Simulation summary

IrAlCaO6 (P-31c, No. 163) was studied in DFT (r2SCAN), where its DOS(E_F) equals 0.22 per eV per atom.
Pd8Ga2Al (C2/m) was studied in DFT (r2SCAN), where its DOS(E_F) equals 0.36 per eV per atom.
LuPd2Si (Pnma) was studied in DFT (r2SCAN), where its DOS(E_F) equals 0.30 per eV per atom.
Within DFT (r2SCAN), CoNbSc (C2/m, No. 12) is found to have a DOS(E_F) of 0.73 per eV per atom.
Within DFT (r2SCAN), Zr3Fe2 (P4/mmm) is found to have a DOS(E_F) of 0.78 per eV per atom.
Within DFT (r2SCAN), Pt9Mn2Hf (P4/mmm, No. 123) is found to have a DOS(E_F) of 0.73 per eV per atom.
La3PS2 (Immm, No. 71) was studied in r²SCAN+rVV10, where its DOS(E_F) equals 0.41 per eV per atom.
Within r²SCAN+U, PtNiAgO4 (Imma, No. 74) is found to have a DOS(E_F) of 0.24 per eV per atom.